PdNi2Hf (P4/mmm, #123)
functional: DFT-r2SCAN
energy above hull: 65 meV/atom
cohesive energy: 5.50 eV/atom
states at Fermi level: 0.22 per eV per atom
unenhanced Sommerfeld coefficient: 2.08 mJ/(mol K²)
density: 12.18 g/cm³
formation energy with spin-orbit coupling: -0.567 eV/atom

Zn2Pd2La3Ge4 (Immm, #71)
functional: DFT-r2SCAN
energy above hull: 5 meV/atom
cohesive energy: 4.35 eV/atom
states at Fermi level: 0.43 per eV per atom
unenhanced Sommerfeld coefficient: 11.2 mJ/(mol K²)
density: 7.40 g/cm³

In2Sr2Ge3 (C2/m, #12)
functional: DFT-r2SCAN
energy above hull: 31 meV/atom
cohesive energy: 3.36 eV/atom
states at Fermi level: 0.34 per eV per atom
unenhanced Sommerfeld coefficient: 5.60 mJ/(mol K²)
density: 5.35 g/cm³

CuNiCo (P3m1, #156), at 4 GPa
functional: PBEsol+DMFT
electronic heat capacity coefficient γ: 47.19 mJ/(mol K²)

Cr2Sr6Li2ON8 (P-1, #2)
functional: DFT-r2SCAN
vibrational entropy (50 K): 34 J/(mol K)
vibrational entropy (100 K): 116 J/(mol K)
vibrational entropy (200 K): 279 J/(mol K)
vibrational entropy (298 K): 412 J/(mol K)
vibrational entropy (600 K): 699 J/(mol K)
vibrational entropy (1000 K): 929 J/(mol K)

zirconium monoboride (ZrB) (R-3m, #166), temperature: 300
functional: self-consistent phonons (a learned potential corrected by r2SCAN+D4, on DFT's structure as the potential relaxed it when warm)
vibrational entropy at 300 K by SCPH in a potential corrected to r2SCAN: 34.8 J/(mol K)
temperature from which it is stable by SCPH in a potential corrected to r2SCAN: 0.0 K
anharmonicity σ, without zero-point motion, at 300 K by SCPH in a potential corrected to r2SCAN: 0.12

Fe4GaAl5 (Pmmm)
functional: DFT-r2SCAN
energy above hull: 91 meV/atom
cohesive energy: 4.09 eV/atom
states at Fermi level: 0.38 per eV per atom
unenhanced Sommerfeld coefficient: 8.9 mJ/(mol K²)
density: 5.49 g/cm³

GaInMgS4 (I-4, #82)
functional: DFT-r2SCAN
vibrational entropy (50 K): 22.4 J/(mol K)
vibrational entropy (100 K): 65.1 J/(mol K)
vibrational entropy (200 K): 143.5 J/(mol K)
vibrational entropy (298 K): 202.3 J/(mol K)
vibrational entropy (600 K): 317.1 J/(mol K)
vibrational entropy (1000 K): 404.6 J/(mol K)

Sr5Sb3 (P6_3/mcm, #193)
functional: r2SCAN+rVV10
vibrational entropy (50 K): 68.0 J/(mol K)
vibrational entropy (100 K): 167.2 J/(mol K)
vibrational entropy (200 K): 292.8 J/(mol K)
vibrational entropy (298 K): 370.4 J/(mol K)
vibrational entropy (600 K): 508.0 J/(mol K)
vibrational entropy (1000 K): 609.6 J/(mol K)

LaRhNiGa2 (P4/nmm), (100) surface, 8.5 Å film
functional: PBEsol+DMFT
electronic heat capacity coefficient γ: 9.745 mJ/(mol K²)

GaGeSe (R-3m, #166)
functional: r2SCAN+D4, harmonic, at constant volume
harmonic heat capacity at 298 K by r2SCAN: 69.9 J/(mol K)

CuMg2Sc (Cmcm, #63)
functional: DFT-r2SCAN
energy above hull: 36 meV/atom
cohesive energy: 2.94 eV/atom
states at Fermi level: 0.66 per eV per atom
unenhanced Sommerfeld coefficient: 6.28 mJ/(mol K²)
density: 3.32 g/cm³

Ca2PtCu3Ga4 (P-4m2)
functional: DFT-r2SCAN
energy above hull: 37 meV/atom
cohesive energy: 3.78 eV/atom
states at Fermi level: 0.42 per eV per atom
unenhanced Sommerfeld coefficient: 9.8 mJ/(mol K²)
density: 7.01 g/cm³
formation energy with spin-orbit coupling: -0.484 eV/atom

Co2WY2 (Immm, #71)
functional: PBEsol+DMFT
electronic heat capacity coefficient γ: 11.140 mJ/(mol K²)

ordered Ba0.5Ca0.5Te2 (P4/nbm, #125)
functional: r2SCAN+rVV10
isochoric heat capacity (50 K): 41.4 J/(mol K)
isochoric heat capacity (100 K): 62.1 J/(mol K)
isochoric heat capacity (200 K): 71.1 J/(mol K)
isochoric heat capacity (298 K): 73.2 J/(mol K)
isochoric heat capacity (600 K): 74.4 J/(mol K)
isochoric heat capacity (1000 K): 74.7 J/(mol K)

InPdO2 (R-3m, #166)
functional: PBEsol+DMFT
electronic heat capacity coefficient γ: 2.224 mJ/(mol K²)

SnCeNa2Cl8 (P2/m, #10)
functional: r2SCAN+rVV10
energy above hull: 108 meV/atom
cohesive energy: 3.66 eV/atom
states at Fermi level: 0.59 per eV per atom
unenhanced Sommerfeld coefficient: 16.8 mJ/(mol K²)
density: 2.97 g/cm³
formation energy with spin-orbit coupling: -1.940 eV/atom

CaV4O10 (Pmm2)
functional: r2SCAN+U
isochoric heat capacity (50 K): 38 J/(mol K)
isochoric heat capacity (100 K): 108 J/(mol K)
isochoric heat capacity (200 K): 213 J/(mol K)
isochoric heat capacity (298 K): 270 J/(mol K)
isochoric heat capacity (600 K): 338 J/(mol K)
isochoric heat capacity (1000 K): 360 J/(mol K)

Ba2AuHfSe5 (Cmc21)
functional: r2SCAN+rVV10
energy above hull: 77 meV/atom
cohesive energy: 4.72 eV/atom
states at Fermi level: 0.18 per eV per atom
unenhanced Sommerfeld coefficient: 3.96 mJ/(mol K²)
density: 6.90 g/cm³
formation energy with spin-orbit coupling: -1.561 eV/atom

SnU3Rb3Se8 (R-3m, #166)
functional: r2SCAN+rVV10
energy above hull: 5 meV/atom
cohesive energy: 4.48 eV/atom
states at Fermi level: 0.29 per eV per atom
unenhanced Sommerfeld coefficient: 10.3 mJ/(mol K²)
density: 5.78 g/cm³
formation energy with spin-orbit coupling: -1.435 eV/atom

Al9Rh2Ca (I4_1/amd, #141)
functional: DFT-r2SCAN
energy above hull: 43 meV/atom
cohesive energy: 4.33 eV/atom
states at Fermi level: 0.37 per eV per atom
unenhanced Sommerfeld coefficient: 10.4 mJ/(mol K²)
density: 4.09 g/cm³

HfBa2S4 (I4/mmm, #139)
functional: r2SCAN+rVV10, harmonic, at constant volume
harmonic heat capacity at 298 K by r2SCAN: 163.8 J/(mol K)

Zn9ZrHf2 (R-3m, #166)
functional: DFT-r2SCAN
energy above hull: 5 meV/atom
cohesive energy: 2.90 eV/atom
states at Fermi level: 0.48 per eV per atom
unenhanced Sommerfeld coefficient: 13.6 mJ/(mol K²)
density: 9.15 g/cm³
formation energy with spin-orbit coupling: -0.266 eV/atom

Sn2Ni9Ca (P4/mbm, #127)
functional: DFT-r2SCAN
energy above hull: 53 meV/atom
cohesive energy: 4.34 eV/atom
states at Fermi level: 0.68 per eV per atom
unenhanced Sommerfeld coefficient: 19.2 mJ/(mol K²)
density: 8.28 g/cm³
formation energy with spin-orbit coupling: -0.130 eV/atom

Ru2Pt2NiAl5 (P4/mmm), (110) surface, 8.6 Å film
functional: PBEsol+DMFT
electronic heat capacity coefficient γ: 10.95 mJ/(mol K²)

Pu2PaCs3S6 (C2/m, #12)
functional: r2SCAN+rVV10
energy above hull: 0.0 meV/atom
cohesive energy: 4.82 eV/atom
states at Fermi level: 0.68 per eV per atom
unenhanced Sommerfeld coefficient: 19.3 mJ/(mol K²)
density: 6.02 g/cm³
formation energy with spin-orbit coupling: -1.880 eV/atom

Mg2Sr2GeSi (P4mm, #99)
functional: DFT-r2SCAN
energy above hull: 0.0 meV/atom
cohesive energy: 3.15 eV/atom
states at Fermi level: 0.03 per eV per atom
unenhanced Sommerfeld coefficient: 0.36 mJ/(mol K²)
density: 3.46 g/cm³

CuCo3Mo3 (R3m, #160)
functional: PBEsol+DMFT
electronic heat capacity coefficient γ: 28.175 mJ/(mol K²)

Zn4AuPt5 (P4/mmm, #123)
functional: DFT-r2SCAN
energy above hull: 12 meV/atom
cohesive energy: 4.27 eV/atom
states at Fermi level: 0.26 per eV per atom
unenhanced Sommerfeld coefficient: 6.2 mJ/(mol K²)
density: 16.33 g/cm³
formation energy with spin-orbit coupling: -0.473 eV/atom

NiPt2Ge3 (C2/m)
functional: DFT-r2SCAN
energy above hull: 29 meV/atom
cohesive energy: 4.99 eV/atom
states at Fermi level: 0.38 per eV per atom
unenhanced Sommerfeld coefficient: 5.40 mJ/(mol K²)
density: 11.52 g/cm³
formation energy with spin-orbit coupling: -0.363 eV/atom

Ca4Zn3Al (R-3m)
functional: DFT-r2SCAN
energy above hull: 44 meV/atom
cohesive energy: 2.27 eV/atom
states at Fermi level: 0.65 per eV per atom
unenhanced Sommerfeld coefficient: 12.24 mJ/(mol K²)
density: 3.21 g/cm³

NbRuCu (I4mm), (110) surface, 6.8 Å film
functional: PBEsol+DMFT
electronic heat capacity coefficient γ: 5.814 mJ/(mol K²)